Simulation summary

Q: What does hybrid DFT (HSE06) give for NiSc<sub>3</sub>O<sub>6</sub> in No. 148 (remark: the magnetic order is undecided)?
A: The largest local moment is 1.71 μ_B, the net magnetization is 0.00 T and the energy advantage of parallel spin alignment over the best alternative arrangement is 0.0 meV per magnetic atom.